Calculations on ordered BaAl0.5Ga0.5SnH (P3m1) ((1+1) SL) with HSE06 yield a density of 5.226 g/cm³, a mean distance to the nearest neighbour of 2.216 Å, a lattice constant a of 4.575 Å, a lattice constant c of 10.71 Å, a mean distance from Al to its nearest neighbour of 1.726 Å and a mean distance from Ga to its nearest neighbour of 1.726 Å.
With r2SCAN+rVV10, we obtain for Sn2O3 (R-3) an electron mass (in the ab plane) of 0.82 m_e and an electron mass (along c) of 2.3 m_e.
With HSE06, we obtain for ordered HfS0.5SeTe0.5 (P3m1) (remark: doubtful: it includes the strain energy of another functional's geometry) a formation energy of -1.44 eV/atom.
Calculations on a MoOs/a-HfO2 gate stack with r2SCAN with HSE06 band edges (remark: a learned potential made the glass; doubtful) yield a hole barrier of 3.84 eV.
With r2SCAN, we obtain for V4W3Mo4 (C2/m) (remark: metallic, and in good metals electrons carry most of the heat) a bulk over shear modulus of 2.64, a longitudinal sound speed of 5.80 km/s, a transverse sound speed of 2.91 km/s, a mean sound speed of 3.26 km/s, a Debye temperature of 395 K and a minimum lattice thermal conductivity of 1.1 W/(m K).
Calculations on LaY5Se6 (C2/m) with r2SCAN yield an elastic constant (C11) of 127 GPa, an elastic constant (C12) of 48.0 GPa, an elastic constant (C13) of 71.0 GPa, an elastic constant (C22) of 128 GPa, an elastic constant (C23) of 71.0 GPa and an elastic constant (C33) of 103 GPa.
Calculations on Cu6Zn5Al (Cmmm) with r2SCAN yield a reflectance (450 nm) of 51 %, a reflectance (550 nm) of 26 %, a reflectance (633 nm) of 88 % and a reflectance (650 nm) of 91 %.
With r2SCAN, we obtain for PdCuZn (I4mm) a colour CIELAB (L*) of 83, a colour CIELAB (a*) of 0.00, a colour CIELAB (b*) of 6 and a colour CIELAB (C*) of 6.
With r2SCAN+rVV10 shifted to the HSE06 gap, we obtain for C12H12AgCuN3O7 (P-1) an onset of direct absorption at 1 per μm of 4.22 eV, a computed onset above band gap of 0.49 eV, an onset of direct absorption at 10 per μm of 4.94 eV, a direct absorption at 589 nm of 0.00 per μm and an efficiency of an ideal solar cell 0.5 μm thick by direct absorption of 0.1 %.
With HSE06, we obtain for Sr2SmCu2NbO8 (I4/mcm) (remark: 4f levels left out) a computed band gap of 2.59 eV.
Calculations on the (011) surface of Y3Pd3InAl2 (Amm2) (ending in In over Pd) with r2SCAN yield a work function of 4.14 eV.
Calculations on Ti3MnB4 (Pmmm) with r2SCAN + spin-orbit coupling yield a magnetic anisotropy constant of 0.053 MJ/m³ and a magnetic anisotropy energy of 0.026 meV per magnetic atom.
Calculations on an Ir substitutional on In in ordered In0.25Ga0.75N (Cm) with r2SCAN, against HSE06's band edges yield a defect's donor level, below the conduction-band bottom of 0.18 eV and a defect's deepest level, from the nearer band edge of 0.89 eV.
With HSE06, we obtain for C7H8FNO2S (P21/c) a computed least direct gap of 4.84 eV and a computed band gap with spin-orbit coupling of 4.84 eV.
With PET-OMat-S (machine-learned potential), we obtain for RhAg8 (I4/mmm) an elastic constant C44 of 40.02 GPa, a highest zone-centre vibration of the computed cell of 150.0 cm⁻¹, a Poisson's ratio (Hill average) of 0.368, a longitudinal speed of sound in a polycrystal of 3.547 km/s, a transverse speed of sound in a polycrystal of 1.622 km/s and an elastic Debye temperature of 210.3 K.
Calculations on Ba2TaO4 (I4/mmm) with r2SCAN yield a bulk modulus of 124 GPa.
With r2SCAN, we obtain for Ba3Zn2In (P4/mmm) a bulk modulus of 23 GPa.
Calculations on Ba2YSb2 (Ibam) with r2SCAN+rVV10 yield a nearest neighbours (Y–Sb) of 3.05 Å and a nearest neighbours (Ba–Sb) of 3.47 Å.
Calculations on CrTi2HfC2N2 (Cm) ((4+4) SL) with PBEsol yield a formation energy of -1.14 eV/atom.
With r2SCAN, we obtain for a (010)-oriented Sn7Nb4O24 surface (P2/m) a surface energy of 1.06 J/m2.
Calculations on V2NiCuSi2 (Pmn21) (double counting: fixed, bands: pbesol, kelvin: 600) with PBEsol+DMFT at 600 K with a fixed double counting, paramagnetic yield a paramagnet's gap by DMFT of 0.0 eV, a mass enhancement by DMFT of 1.33, an electronic heat capacity coefficient γ by DMFT, per formula unit of 12.4 mJ/(mol K²), a paramagnet's largest lasting local moment along one axis by DMFT of 0.33 μB and a largest instantaneous local moment along one axis by DMFT of 1.92 μB.
Calculations on HfSiO4 (I41/amd) (-1% strain applied along the [001] axis) with GAM (remark: doubtful) yield an electron effective mass of 3.59 m_e.
Calculations on Tl2SnH5F (I4mm) with LDA yield a formation energy of -0.15 eV/atom.
Calculations on a (110)-oriented ordered Hf0.5Ti0.5N surface (P4/mmm) (outermost layer HfTiN2, subsurface HfTiN2) with r2SCAN yield a work function of 2.29 eV.
With rVV10, we obtain for a sheet of Sb2S2Te (R3m) (3 layers) a cleavage energy of 0.53 J/m2.
With r2SCAN with HSE06 band edges, we obtain for O vacancy in Ag2TeO3 (P21/c) (site 4e at 0.14 0.61 0.63) (remark: further charges may be stable; From another starting structure this defect rearranged the whole cell, so a lower form exists, its energies are upper limits, and its levels may be wrong) a zero phonon line (electron capture at charge +1) of 2.00 eV, a relaxation energy (electron capture at charge +1) of 0.46 eV, a mean phonon energy (electron capture at charge +1) of 42 meV, a classical barrier to nonradiative capture (electron capture at charge +1) of 1.31 eV, an emission peak if radiative (electron capture at charge +1) of 1.55 eV and an emission width at 300 K (electron capture at charge +1) of 0.40 eV.
Calculations on LaOF(101) grown on InSe(0001) (P-6m2) with r2SCAN+rVV10 yield a work of separation of 0.38 J/m², a shortest distance across of 3.38 Å and an interface dipole of 0.16 eV.
With r2SCAN, we obtain for NiPd6Ga2 (Fmmm) an electrons per atom (filled shells, Ni 3d) of 8.7, a band centre from the Fermi level (filled shells, Ni 3d) of -1.81 eV, an electrons per atom (filled shells, Pd 4d) of 9.3, a band centre from the Fermi level (filled shells, Pd 4d) of -2.97 eV, an electrons per atom (filled shells, Ga 4s) of 1.1 and a band centre from the Fermi level (filled shells, Ga 4s) of -7.42 eV.
With r2SCAN, we obtain for HfAl (P4/mmm) a bulk modulus of 118 GPa.
Calculations on HgGaTeCl (P3m1) with r2SCAN+rVV10 shifted to the HSE06 gap yield a computed onset above band gap of 0.24 eV, an onset of direct absorption at 10 per μm of 2.77 eV, a direct absorption at 589 nm of 0.00 per μm and an efficiency of an ideal solar cell 0.5 μm thick by direct absorption of 11.9 %.
Calculations on Ca2OsO6 (P42/mnm) with r2SCAN yield a rms displacement along one axis at 298 K (Ca) of 0.095 Å, a rms displacement along one axis at 298 K (Os) of 0.068 Å and a rms displacement along one axis at 298 K (O) of 0.106 Å.
With r2SCAN, we obtain for Y4NiGe8 (Pmm2) a volume of 20.2 Å³/atom.